Calculated properties

| compound | space group | theory | result |
|---|---|---|---|
| B<sub>28</sub>C<sub>3</sub> | P1 | SCAN | conventional cell volume 222.0 Å³; number of atoms in the cell 31 |
| ZrBeP | P6<sub>3</sub>/mmc | DFT-r2SCAN | conventional cell volume (Z = 2) 82.14 Å³ |
| N | P63/mmc | CHGNet 0.3.0+D3(BJ) (machine-learned potential) | conventional cell volume (4 atoms) 85.87 Å³; volume per atom 21.47 Å³ |
| silver tantalate | R-3c | r2SCAN+rVV10 | conventional cell volume (hexagonal axes) 360.0 Å³; number of formula units Z 6 |
| MoP6 | Cmmm | DFT-r2SCAN | conventional cell volume 505.4 Å³; number of atoms in the cell 28; volume per atom 18.05 Å³ |
| tungsten hexachloride | R-3 | PET-OMATPES (a learned potential that was trained on r2SCAN), at its own relaxed structure and not DFT's | conventional cell volume (hexagonal axes, Z = 3) 582.5 Å³; volume per atom 27.74 Å³ |
| NbWCN | P3m1 | DFT-PBE | conventional cell volume (Z = 3) 130.9 Å³ |
| thallium fluoride-I | P4/nmm | r2SCAN+rVV10 | conventional cell volume 85.68 Å³; number of atoms in the cell 4 |
| ordered Si<sub>0.1</sub>Ge<sub>0.9</sub> | Cm | DFT-PBEsol | conventional cell volume (20 atoms) 450.2 Å³ |
| InOF | Pbcm | r2SCAN+rVV10 | conventional cell volume (12 atoms) 148.7 Å³ |
| ordered Cs<sub>0.25</sub>K<sub>0.75</sub>F | Pm-3m | DFT-PBEsol | conventional cell volume 169.5 Å³; number of atoms in the cell 8 |
| fcc gold | - | r2SCAN+rVV10 | conventional cell volume (4 atoms) 69.43 Å³ |
| CaRhO3 | Cmcm | DFT-PBEsol | conventional cell volume 219.0 Å³; number of atoms in the cell 20 |
| InAl<sub>3</sub>As<sub>2</sub>P<sub>2</sub> | Pm | SevenNet-0 (machine-learned potential) | conventional cell volume 187.0 Å³; number of atoms in the cell 8; volume per atom 23.38 Å³ |
| cadmium titanate | Pmc2<sub>1</sub> | DFT (LDA) | conventional cell volume (20 atoms) 213.0 Å³ |
| Ruddlesden-Popper barium orthostannate | I4/mmm | rigid-ion Morse (force field) | conventional cell volume (Z = 2) 229.1 Å³; volume per atom 16.36 Å³ |
| PtS<sub>2</sub>Cl<sub>2</sub> | C2/m | r2SCAN+rVV10 | conventional cell volume (Z = 2) 207.1 Å³ |
| Ca<sub>2</sub>TiNbO<sub>6</sub> | P4/mmm | DFT-r2SCAN | conventional cell volume (Z = 1) 121.5 Å³ |
| rock-salt InAs | Fm-3m | DFT-HSE06 | conventional cell volume (8 atoms) 181.6 Å³ |
| Hg<sub>3</sub>Zn<sub>2</sub>Te<sub>5</sub> | Imm2 | DFT-PBEsol | conventional cell volume 633.3 Å³; number of formula units Z 2 |
| LiMn<sub>2</sub>ReO<sub>6</sub> | R3 | DFT-r2SCAN | conventional cell volume (hexagonal axes, Z = 3) 311.1 Å³; volume per atom 10.37 Å³ |
| BaBeGeO<sub>4</sub> | Pna2<sub>1</sub> | DFT-r2SCAN | conventional cell volume (28 atoms) 381.9 Å³ |
| Hf<sub>3</sub>TiN<sub>4</sub> | Pm-3m | DFT-PBEsol | conventional cell volume 87.33 Å³; number of formula units Z 1 |
| Ba<sub>2</sub>PbRu<sub>3</sub>O<sub>9</sub> | R-3m | SevenNet-l3i5 (machine-learned potential) | conventional cell volume (hexagonal axes, Z = 3) 633.3 Å³; volume per atom 14.07 Å³ |